crystal & symmetry & case & theory & remark & result \\
\hline
Cs2Ni3S4 & P63/mmc & - & r2SCAN+rVV10 & - & elastic stiffness C11 71.2 GPa; elastic stiffness C12 37.2 GPa; elastic stiffness C13 14.5 GPa; elastic stiffness C33 36.3 GPa; elastic stiffness C44 1.3 GPa \\
rhombohedral Pt$_2$RhGe$_4$ & R$\bar{3}$m & - & DFT-r2SCAN & - & mean Bader charge on rhodium atoms -0.42 e; mean Bader charge on platinum atoms -0.87 e; mean Bader charge on germanium atoms 0.54 e \\
MoMn3N & Pm-3m & - & DFT-r2SCAN & - & average volume per atom 12 Å^3/atom \\
rhombohedral BiSc$_2$LiO$_6$ & R3 & neutral bismuth-site vacancy, simulation box of 40 atoms & DFT-HSE06 & - & mean radial shift ⟨Δr⟩ of the defect's first neighbours (negative if inward) 0.232 Å; maximum atomic displacement in the host lattice 0.374 Å \\
cubic Pt$_4$Mg$_4$GeSb$_3$ & P$\bar{4}$3m & - & r2SCAN+rVV10 & - & lowest plasma energy ħω_p over all polarisations 4.77 eV; intermediate-to-maximum principal plasma frequency ratio 1; flat-surface solar absorptance 33 %; daylight transmittance at a film thickness of 10 nm 75 %; plasmonic FOM (−Re ε/Im ε) at 633 nm 2.26; reflectance at 633 nm 76 % \\
CrPt9Ga2 & P4/mmm & - & DFT-r2SCAN & - & relative change in magnetic moment per unit volumetric strain, (dM/M)/(dV/V) 1.04; inverse volume compressibility 238 GPa \\
In4BSb5 & Imm2 & +1% biaxial strain in the (001) plane, other dimensions held & PET-OMAD-S (machine-learned potential) & without LO-TO splitting & ω$_{max}$(Γ) 509 cm⁻¹ \\
tetragonal Ga$_5$AuCo$_4$ & P4/mmm & - & SevenNet-l3i5 (machine-learned potential) & - & frequency of the lowest Γ-point optical mode (negative values denote imaginary frequencies) -30.18 cm⁻¹ \\